Calculated properties

| compound | symmetry | functional | result |
|---|---|---|---|
| Ta2VC2 | R-3m | PET-OMAD-S (machine-learned potential) | unit cell volume (hexagonal axes, 15 atoms) 174.9 Å³ |
| cubic lutetium dihydride | - | DFT-PBEsol | unit cell volume 122.3 Å³; number of formula units Z 4 |
| CaLuAlO4 | Pnma | hybrid DFT (HSE06) | unit cell volume (28 atoms) 386.4 Å³ |
| InSnSb | P3m1 | DFT (r2SCAN) | conventional cell volume (Z = 1) 88.62 Å³; volume per atom 29.54 Å³ |
| NdTiSbO6 | P-1 | HSEsol | volume of the unit cell 463.3 Å³; number of formula units Z 4 |
| alpha-TiO | C2/m | DFT-PBEsol | volume of the conventional unit cell (20 atoms) 209.0 Å³; volume per atom 10.45 Å³ |
| PbGe2Se3 | P-3m1 | DFT-PBEsol | conventional cell volume 141.4 Å³; number of formula units Z 1; volume per atom 23.57 Å³ |
| Ba2OsAlSe6 | Fm-3m | DFT-PBEsol | cell volume V 980.1 Å³; number of formula units Z 4 |
| oxide argyrodite Li6PO5Br | - | DFT (r2SCAN) | conventional cell volume 563.1 Å³; number of atoms in the cell 52 |
| Na2ZnGeSe4 | I-4 | r²SCAN+rVV10 | unit-cell volume 410.4 Å³; number of atoms in the cell 16 |
| beryllium sulfate (BeSO4) | I-4 | hybrid DFT (HSE06) | unit-cell volume (12 atoms) 144.4 Å³ |
| Zr2TaTe6 | C2/m | DFT (r2SCAN) | cell volume 558.5 Å³; number of formula units Z 2 |